crystal & space group & functional & result \\
\hline
Co$_4$HfGe$_2$ & P4$_2$/mnm, tetragonal & r²SCAN & cell volume (14 atoms) 185.6 Å³ \\
LiNbO3 & C2/c & MACE-MPA-0 (machine-learned potential) & cell volume 504.2 Å³; number of atoms in the cell 40 \\
Al$_3$CoMn$_2$ & P4/mmm, tetragonal & PET-OMat-S (machine-learned potential) & cell volume 76.09 Å³; number of atoms in the cell 6; volume per atom 12.68 Å³ \\
GaZnHgSb$_2$ & P2/m, monoclinic & GGA-PBE & cell volume 133.7 Å³; number of formula units Z 1 \\
Ni$_{20}$Nb$_3$B$_6$ & Fm-3m, cubic & r²SCAN & cell volume (Z = 4) 1158 Å³; volume per atom 9.980 Å³ \\
MgMnAs & P4/nmm & r²SCAN & cell volume (Z = 2) 103.8 Å³ \\
Sn$_2$Ge$_3$Se$_6$ & C2, monoclinic & GAM & cell volume (22 atoms) 680.4 Å³ \\
ordered Y$_3$CTe$_{0.5}$S$_{1.5}$ & C2/m, monoclinic & r²SCAN & cell volume (24 atoms) 509.3 Å³; volume per atom 21.22 Å³ \\
Co & Fm-3m & SevenNet-0 (machine-learned potential) & cell volume 43.64 Å³; number of atoms in the cell 4 \\
Hf3TaBi2As2 & P3m1 & MS0 & cell volume 170.9 Å³; number of formula units Z 1; volume per atom 21.36 Å³ \\
NbSc$_2$SbO$_8$ & Cmmm, orthorhombic & GGA-PBEsol & cell volume 284.3 Å³; number of formula units Z 2 \\
tetragonal zirconium dihydride & - & GGA-PBEsol & cell volume 53.71 Å³; number of atoms in the cell 6; volume per atom 8.952 Å³ \\
Au$_2$RbCsSSe & Pm, monoclinic & PET-MAD-S 1.6 (machine-learned potential) & cell volume 221.7 Å³; number of formula units Z 1 \\
Pt$_4$CaB$_4$ & P4$_2$/n, tetragonal & r²SCAN & cell volume (Z = 2) 244.8 Å³; volume per atom 13.60 Å³ \\
In$_2$Pd$_4$GdMg & R-3m, rhombohedral & GGA-PBEsol & cell volume (hexagonal axes, 24 atoms) 425.3 Å³ \\
ZrSiC2 & P63mc & PET-MAD-S 1.6 (machine-learned potential) & cell volume (Z = 2) 107.3 Å³ \\
Si4C3Ge & I-42m & r²SCAN & cell volume (Z = 2) 200.7 Å³ \\
IrPt & R-3m, rhombohedral & PET-OMAD-S (machine-learned potential) & cell volume (hexagonal axes, 6 atoms) 87.15 Å³ \\
In$_3$Sc$_5$N$_8$ & Pmmm, orthorhombic & r²SCAN & cell volume 190.0 Å³; number of formula units Z 1 \\
Ag$_2$Ba & P6/mmm, hexagonal & r²SCAN & cell volume (Z = 1) 89.22 Å³ \\
GaCl$_3$ (gallium trichloride) & C2/m, monoclinic & rev-vdW-DF2 & cell volume (16 atoms) 465.1 Å³ \\
Pd$_4$LuLaBa$_2$P$_4$ & C2/m, monoclinic & r²SCAN & cell volume (24 atoms) 525.8 Å³; volume per atom 21.91 Å³ \\
Na$_2$W$_2$O$_7$ (sodium ditungstate) & Cmce, orthorhombic & r²SCAN & cell volume 1263 Å³; number of formula units Z 8; volume per atom 14.35 Å³ \\
In$_6$Ir$_4$Ba & I-42m, tetragonal & r²SCAN & cell volume 494.6 Å³; number of atoms in the cell 22; volume per atom 22.48 Å³ \\
rock salt yttrium monosulfide & Fm-3m, cubic & optB88-vdW & cell volume 169.4 Å³; number of formula units Z 4; volume per atom 21.17 Å³ \\
GaAg$_3$ & Pm-3m, cubic & r²SCAN & cell volume (Z = 1) 67.68 Å³; volume per atom 16.92 Å³ \\
La2MoWN6 & R3 & r²SCAN & cell volume (hexagonal axes, 30 atoms) 391.7 Å³; volume per atom 13.06 Å³ \\
ordered Ta$_2$Se$_{0.75}$S$_{0.25}$ & I4mm, tetragonal & rev-vdW-DF2 & cell volume 445.1 Å³; number of atoms in the cell 24; volume per atom 18.55 Å³ \\
Cu$_2$PtTi & P2$_1$/m, monoclinic & HSE & cell volume (Z = 2) 110.7 Å³; volume per atom 13.84 Å³ \\
CeNaS$_2$ & R-3m, rhombohedral & r²SCAN & cell volume (hexagonal axes) 298.8 Å³; number of atoms in the cell 12 \\
Pr3Si2S8I & C2/c & r2SCAN+rVV10 & cell volume (56 atoms) 1350 Å³ \\
HgZn3Se4 & Pmm2 & HSE & cell volume 196.8 Å³; number of formula units Z 1 \\